DFT results

Q: What does r2SCAN+rVV10 give for Rb2YBiSe4 (P2/m) (at 300 K)?
A: The lattice thermal conductivity along the a axis within a single 100 nm grain is 1.5 W/(m·K), the κL along b in a single 100 nm grain is 1.9 W/(m·K) and the intragranular κ_lat along the c axis (grain size 100 nm) is 1.1 W/(m·K).

Task: estimate the r2SCAN meta-GGA result for Cu1 O2 Rb1 (Cmcm, orthorhombic) (calculated at 600 K).
Answer: lattice thermal conductivity along the a axis within a single 100 nm grain 0.55 W/(m·K), κL along b in a single 100 nm grain 0.94 W/(m·K) and intragranular κ_lat along the c axis (grain size 100 nm) 5.6 W/(m·K)